DFT results

beta-MoGe2 (I4/mmm), (100) surface, 4.9 Å film by PBEsol+DMFT -> electronic specific-heat coefficient γ 4.602 mJ/(mol K²)
AlNi12P3 (#123), at 12 gigapascals by PBEsol+DMFT -> electronic specific-heat coefficient γ 23.71 mJ/(mol K²)
Al4Ni2IrRu (#25) by PBEsol+DMFT -> electronic specific-heat coefficient γ 9.312 mJ/(mol K²)
VB2 (P63/mmc) by PBEsol+DMFT -> electronic specific-heat coefficient γ 1.464 mJ/(mol K²); vs measured: VB2 (P6/mmm): Sommerfeld coefficient 4.74 mJ/(mol K²)
Al2CuCo (#123) by PBEsol+DMFT -> electronic specific-heat coefficient γ 7.364 mJ/(mol K²)
Pt5Rh (#65), +3% equibiaxial strain in (010) by PBEsol+DMFT -> electronic specific-heat coefficient γ 31.542 mJ/(mol K²)
MnSrP (#129) by PBEsol+DMFT -> electronic specific-heat coefficient γ 30.03 mJ/(mol K²)
TiGe (#194) by PBEsol+DMFT -> electronic specific-heat coefficient γ 2.024 mJ/(mol K²)
Co3V, (0001)-oriented film, thickness ~14 Å, Fe replacing the outermost Co atoms by PBEsol+DMFT -> electronic specific-heat coefficient γ 32.312 mJ/(mol K²)
CoTi3Zr3Se2 (#189) by PBEsol+DMFT -> electronic specific-heat coefficient γ 16.209 mJ/(mol K²)
Mn2MoWPt2Ni2 (Fmmm) by PBEsol+DMFT -> electronic specific-heat coefficient γ 51.112 mJ/(mol K²)
TiBr2Cl (#38) by PBEsol+DMFT -> electronic specific-heat coefficient γ 16.260 mJ/(mol K²)
shandite-type In2Rh3S2 by PBEsol+DMFT -> electronic specific-heat coefficient γ 8.120 mJ/(mol K²)
AlCoNi6 (#123) by PBEsol+DMFT -> electronic specific-heat coefficient γ 97.12 mJ/(mol K²)
AlV2B2 (#65), in the Mn2AlB2 lattice by PBEsol+DMFT -> electronic specific-heat coefficient γ 18.900 mJ/(mol K²)
VNb4C4 (#87) by PBEsol+DMFT -> electronic specific-heat coefficient γ 11.511 mJ/(mol K²)